DFT results

We ran AM05 on Hf2RuAl3 [P63/mmc] and found that its unit cell volume is 197.2 Å³ and its number of formula units Z is 2.
We ran MACE-MPA-0 (machine-learned potential) on PdPtFeTe6 [P312, #149] and found that its unit cell volume is 230.9 Å³, its number of atoms in the cell is 9 and its volume per atom is 25.66 Å³.
We ran r2SCAN on CuBe2O2F [P63/mmc, #194] and found that its unit cell volume (12 atoms) is 100.8 Å³.
When C8H16N2O12Se2V2 [P-1, #2] is calculated with r2SCAN+rVV10, the unit cell volume (42 atoms) is 407.4 Å³.
We ran PBE0 on trirutile magnesium ditantalate and found that its unit cell volume is 204.8 Å³ and its number of formula units Z is 2.
When SrNb [P4/nmm, #129] is calculated with r2SCAN, the unit cell volume (Z = 38) is 2858 Å³.
We ran r2SCAN on Rb3KIn4Sb4H4 [R3m, #160] and found that its unit cell volume (hexagonal axes) is 1462 Å³, its number of formula units Z is 3 and its volume per atom is 30.45 Å³.
When Ba2GaTaO6 [Fm-3m, #225] is calculated with LAK, the unit cell volume (Z = 4) is 539.8 Å³ and the volume per atom is 13.50 Å³.